Computed values

## Gd3YO [Pm-3m], pressurized to 0.5 GPa
HSE12s results
magnetic moment per atom: 4.95 Bohr magnetons per atom